First-principles data

Calculations on Pa2Se6Zr (C2/m, monoclinic) with r2SCAN+rVV10 yield a shortest Zr–Se bond length of 2.69 Å and a shortest Pa–Se bond length of 2.83 Å.

With PBEsol, we obtain for AcMgCdAl2 (P42/mmc) a volumetric mass density of 5.79 g/cc, a decomposition energy (negative if stable) of -1 meV atom⁻¹ and a total DOS at the Fermi energy of 0.30 per eV per atom.